Computed values

Compound	Symmetry	Case	Method	RPBE reaction energy for formation from the competing phases [meV per atom]
RbBa4O4	I4/m	compare: mixture	RPBE against the same mixture relaxed again	109